According to r2SCAN+rVV10 with HSE06 band edges, the point defect Sn_Bi in rhombohedral BiInTe₂ (R3m, #160) (in the growth that favours it most) (remark: The perfect crystal gains by a distortion that a defect or a carrier set off in another calculation, so it is probably unstable at 0 K, and these numbers are for the undistorted form) has an energy of defect formation with the Fermi level at the gap centre of -0.10 eV.
According to r2SCAN with HSE06 band edges, Ga on Ge's site in alpha-PbO2-type GeO2 (Pbcn) (in the growth that favours it most) (remark: further charges may be stable) has an energy of defect formation with the Fermi level at the gap centre of 1.01 eV.
According to r2SCAN with HSE06 band edges, the point defect Oᵢ in triclinic Li₄WO₅ (P1̄, #2) (in the growth that favours it most) (remark: further charges may be stable) has an energy of defect formation with the Fermi level at the gap centre of 3.17 eV.
At the r2SCAN with HSE06 band edges level, the point defect Vac_Y in orthorhombic YSi₃N₅ (P2₁2₁2₁, #19) (in the growth that favours it most) shows an energy of defect formation with the Fermi level at the gap centre of 3.59 eV.
According to r2SCAN with HSE06 band edges, the point defect Ge_Ga in half-Heusler TaPtGa (in the growth that favours it most) (remark: further charges may be stable) has an energy of defect formation with the Fermi level at the gap centre of -0.20 eV.
According to r2SCAN with HSE06 band edges, the point defect P_Si in triclinic Fe₃Al₂Si₃ (P1̄, #2) (site 2i at 0.18 0.98 0.89, in the growth that favours it most) has an energy of defect formation with the Fermi level at the gap centre of 1.16 eV.
At the r2SCAN+rVV10 with HSE06 band edges level, the point defect Alᵢ in monoclinic InAl₂As₃ (Cc, #9) (in the growth that favours it most) (remark: further charges may be stable) shows an energy of defect formation with the Fermi level at the gap centre of 3.56 eV.
According to r2SCAN+rVV10 with HSE06 band edges, the point defect La_Sr in antiperovskite Sr₃SnO (in the growth that favours it most) has an energy of defect formation with the Fermi level at the gap centre of 0.03 eV.
According to r2SCAN with HSE06 band edges, O on P's site in CdZnSi2P4 (I-4) (in the growth that favours it most) has an energy of defect formation with the Fermi level at the gap centre of 2.04 eV.
According to r2SCAN with HSE06 band edges, Sm on Y's site in Y2ScInS6 (R3) (site 3a at 0 0 0.5, in the growth that favours it most) has an energy of defect formation with the Fermi level at the gap centre of 0.22 eV.
At the r2SCAN with HSE06 band edges level, the point defect N_O in rhombohedral Li₂ScIO₆ (R3, #146) (site 9b at 0.01 0.38 0.45, in equilibrium with the phases into which the crystal would decompose) shows an energy of defect formation with the Fermi level at the gap centre of 5.57 eV.
According to r2SCAN+rVV10 with HSE06 band edges, the point defect Cu_Si in hexagonal La₃CuSiSe₇ (P6₃, #173) (in the growth that favours it most) (remark: further charges may be stable) has an energy of defect formation with the Fermi level at the gap centre of 0.69 eV.